First-principles data

Q: What does a dielectric-dependent hybrid + spin-orbit coupling give for the β-Ga$_2$O$_3$/β-AlGaO$_3$ interface, (001) orientation, at the in-plane lattice constant of β-Al$_{0.75}$Ga$_{1.25}$O$_3$ (remark: this method failed a lab check: barrier for holes)?
A: The valence-band edge of β-Ga$_2$O$_3$ above that of β-AlGaO$_3$ is 0.099 eV.

Task: estimate the HSE06 + spin-orbit coupling result for the Ge/Zn$_{0.0625}$Mg$_{0.9375}$S$_{0.8125}$Se$_{0.1875}$ interface, (110) orientation, at the in-plane lattice constant of GaAs.
Answer: valence-band edge of Ge above that of Zn$_{0.0625}$Mg$_{0.9375}$S$_{0.8125}$Se$_{0.1875}$ 2.926 eV, calculated E$_g$(Ge) 0.711 eV and calculated E$_g$(Zn$_{0.0625}$Mg$_{0.9375}$S$_{0.8125}$Se$_{0.1875}$) 4.054 eV

Q: What does a dielectric-dependent hybrid + spin-orbit coupling give for the SrZr$_x$Ti$_{1-x}$O$_3$ (x = 0.75)/Ba$_{0.5}$Pb$_{0.5}$Zr$_{0.5}$Ti$_{0.5}$O$_3$ interface, (001) orientation, at the in-plane lattice constant of SrZr$_{0.75}$Ti$_{0.25}$O$_3$?
A: The valence-band edge of SrZr$_{0.75}$Ti$_{0.25}$O$_3$ above that of Ba$_{0.5}$Pb$_{0.5}$Zr$_{0.5}$Ti$_{0.5}$O$_3$ is -0.799 eV, the calculated E$_g$(SrZr$_{0.75}$Ti$_{0.25}$O$_3$) is 4.709 eV and the calculated E$_g$(Ba$_{0.5}$Pb$_{0.5}$Zr$_{0.5}$Ti$_{0.5}$O$_3$) is 3.462 eV.

Q: What does a dielectric-dependent hybrid + spin-orbit coupling give for the SrSn$_x$Ti$_{1-x}$O$_3$ (x = 0.25)/CaHfO$_3$ interface, (001) orientation, at the in-plane lattice constant of SrTiO$_3$?
A: The valence-band edge of SrSn$_{0.25}$Ti$_{0.75}$O$_3$ above that of CaHfO$_3$ is 0.358 eV, the calculated E$_g$(SrSn$_{0.25}$Ti$_{0.75}$O$_3$) is 3.81 eV and the calculated E$_g$(CaHfO$_3$) is 6.71 eV.